First-principles data

* beta-magnesium silicide: r2SCAN band edge's slope at 300 K (conduction edge at a fixed lattice) -0.13 meV/K, band edge's zero point shift (conduction edge at a fixed lattice) -28 meV, band edge's shift at 300 K (conduction edge at a fixed lattice) -52 meV
* ScGa7N8 in Cm: r2SCAN band edge's slope at 300 K (valence edge at a fixed lattice) 0.18 meV/K, band edge's zero point shift (valence edge at a fixed lattice) 122 meV, band edge's shift at 300 K (valence edge at a fixed lattice) 153 meV
* Y3ScO6 in R-3: r2SCAN band edge's slope at 300 K (conduction edge at a fixed lattice) -0.44 meV/K, band edge's zero point shift (conduction edge at a fixed lattice) -226 meV, band edge's shift at 300 K (conduction edge at a fixed lattice) -297 meV
* Cu2ZnSiTe2S2 in C2: r2SCAN band edge's slope at 300 K (valence edge at a fixed lattice) 0.03 meV/K, band edge's zero point shift (valence edge at a fixed lattice) 16 meV, band edge's shift at 300 K (valence edge at a fixed lattice) 19 meV
* GaAl7O12 in R-3: r2SCAN band edge's slope at 300 K (conduction edge at a fixed lattice) -0.28 meV/K, band edge's zero point shift (conduction edge at a fixed lattice) -281 meV, band edge's shift at 300 K (conduction edge at a fixed lattice) -317 meV